First-principles data

Task: estimate the r2SCAN result for Cu2Rh2LaB (Cmm2, No. 35).
Answer: reflectance at a wavelength of 450 nm 50 %, reflectance at a wavelength of 550 nm 55 %, reflectance at a wavelength of 633 nm 55 % and reflectance at a wavelength of 650 nm 55 %

Task: estimate the r2SCAN result for Fe4ErB (P6/mmm, No. 191).
Answer: reflectance at a wavelength of 450 nm 54 %, reflectance at a wavelength of 550 nm 57 %, reflectance at a wavelength of 633 nm 59 % and reflectance at a wavelength of 650 nm 59 %

Task: estimate the r2SCAN result for SnZnIrCa (C2/m, No. 12).
Answer: reflectance at a wavelength of 450 nm 47 %, reflectance at a wavelength of 550 nm 47 %, reflectance at a wavelength of 633 nm 57 % and reflectance at a wavelength of 650 nm 58 %

Q: What does r2SCAN give for SrCaCuSi3 (Fmmm)?
A: The reflectance at a wavelength of 450 nm is 43 %, the reflectance at a wavelength of 550 nm is 40 %, the reflectance at a wavelength of 633 nm is 40 % and the reflectance at a wavelength of 650 nm is 40 %.

Q: What does r2SCAN give for IrNbTa14 (Cmmm, No. 65)?
A: The reflectance at a wavelength of 450 nm is 50 %, the reflectance at a wavelength of 550 nm is 53 %, the reflectance at a wavelength of 633 nm is 55 % and the reflectance at a wavelength of 650 nm is 56 %.

Q: What does r2SCAN give for InMgDy (P-62m, No. 189)?
A: The reflectance at a wavelength of 450 nm is 55 %, the reflectance at a wavelength of 550 nm is 60 %, the reflectance at a wavelength of 633 nm is 61 % and the reflectance at a wavelength of 650 nm is 62 %.